At the r2SCAN meta-GGA level, rhombohedral ZnSn(BO3)2 (R-3, rhombohedral) (at 300 K) shows a frequency below which heat is carried (50%) of 91 cm-1 and a frequency below which heat is carried (90%) of 233 cm-1.
According to r2SCAN meta-GGA, tetragonal TiNb4Mn5 (P4/mmm, tetragonal) has a colour CIELAB (L*) of 84, a colour CIELAB (a*) of -1, a colour CIELAB (b*) of 1 and a colour CIELAB (C*) of 1.